Within r²SCAN+rVV10, Lu₂O₃(110) covered by IrF₃(10-14) is found to have a work of separation of 3.06 J/m², a shortest distance across of 1.97 Å and an interface dipole of 2.67 eV.
Within r²SCAN+rVV10, Sc₂Se₃(001) covered by AgCl(110) is found to have a work of separation of 1.18 J/m², a shortest distance across of 2.63 Å and an interface dipole of 0.722 eV.
hexagonal CuAlO₂(10-10) covered by TiSi₂(001) [Cmcm] was studied in r²SCAN+rVV10 (remark: this method failed a lab check: work of separation), where its work of separation equals 1.00 J/m².
Within r²SCAN+rVV10, P63/mmc MoS2(0001) on P63mc ZnO(0001)B, fit 2 is found to have a work of separation of 0.679 J/m² and a shortest distance across of 2.27 Å.
cubic La₂O₃(110) covered by PbS(110) was studied in r²SCAN+rVV10, where its work of separation equals 0.86 J/m², its shortest distance across equals 2.35 Å and its interface dipole equals 1.53 eV.
Within r²SCAN+rVV10, KPrTe₂(10-14) covered by Pt(111) (remark: this method failed a lab check: work of separation) is found to have a work of separation of 1.70 J/m².
Within r²SCAN+rVV10, Tl(0001) on BN(0001) (layered boron nitride structure) (remark: this method failed its lab check) is found to have a work of separation of 0.36 J/m², a work of adhesion (at most twice the metal's surface energy) of 0.36 J/m² and a contact angle of 104 degrees.
Within r²SCAN+rVV10, BaF₂(111) covered by Tl₂PtCl₆(111) is found to have a work of separation of 0.297 J/m², a shortest distance across of 2.73 Å and an interface dipole of 0.294 eV.